{"formula": "Sr₃Ge₂Sb₄", "sg": "P2₁/c", "xc": "r2SCAN+rVV10", "remark": "without LO-TO splitting", "top zone-centre optical mode [1/cm]": 251}
{"formula": "ordered HgSe₀.₂₅Te₀.₇₅", "sg": "Amm2", "xc": "PET-OMAD-S (machine-learned potential)", "remark": "without LO-TO splitting", "top zone-centre optical mode [1/cm]": 150}
{"formula": "Ti₅Cr₃", "sg": "P4/mmm", "xc": "PET-OMat-S (machine-learned potential)", "remark": "without LO-TO splitting", "top zone-centre optical mode [1/cm]": 264}
{"formula": "Ag₂PtF₈", "sg": "C2/m", "xc": "DFT (r2SCAN)", "remark": "without LO-TO splitting", "top zone-centre optical mode [1/cm]": 586}
{"formula": "MgV2O2F6", "sg": "P1", "xc": "r2SCAN+U", "remark": "without LO-TO splitting", "top zone-centre optical mode [1/cm]": 933}
{"formula": "CaCu₄As₂", "sg": "R3̄m", "case": "+2.25% shear strain between [0001] and [1-100]", "xc": "DFT (r2SCAN)", "remark": "without LO-TO splitting", "top zone-centre optical mode [1/cm]": 217}
{"formula": "Ti₄PbSiC₂", "sg": "P6̄m2", "xc": "PET-OMAD-S (machine-learned potential)", "remark": "without LO-TO splitting", "top zone-centre optical mode [1/cm]": 629}
{"formula": "NiAu", "sg": "P4/nmm", "case": "at 2 GPa", "xc": "DFT (PBEsol)", "remark": "without LO-TO splitting", "top zone-centre optical mode [1/cm]": 245}
{"formula": "calcium monophosphide", "sg": "P6̄m2", "xc": "DFT (r2SCAN)", "remark": "without LO-TO splitting", "top zone-centre optical mode [1/cm]": 332}
{"formula": "La₂ScCrS₆", "sg": "P2₁/c", "xc": "DFT (r2SCAN)", "remark": "without LO-TO splitting", "top zone-centre optical mode [1/cm]": 359}
{"formula": "aluminum monosulfide", "sg": "P6₃/mmc", "case": "at 3 GPa", "xc": "DFT-LDA", "remark": "without LO-TO splitting", "top zone-centre optical mode [1/cm]": 524}
{"formula": "BaLa₂ZnS₅", "sg": "I4/mcm", "xc": "DFT (r2SCAN)", "remark": "without LO-TO splitting", "top zone-centre optical mode [1/cm]": 372}
{"formula": "Ag₃Cr(NH₃)₆(CN)₆·2H₂O", "sg": "P1̄", "xc": "r2SCAN+rVV10", "remark": "without LO-TO splitting", "top zone-centre optical mode [1/cm]": 3761}
{"formula": "TaCoNiAl", "sg": "F4̄3m", "xc": "EAM (force field)", "remark": "without LO-TO splitting", "top zone-centre optical mode [1/cm]": 275}
{"formula": "NiAu3", "sg": "P4/mmm", "case": "-4.5% biaxial strain in the (001) plane", "xc": "EAM (force field)", "remark": "without LO-TO splitting", "top zone-centre optical mode [1/cm]": 196}
{"formula": "In2TeS4", "sg": "C2/m", "xc": "r2SCAN+D3(BJ)", "remark": "without LO-TO splitting", "top zone-centre optical mode [1/cm]": 353}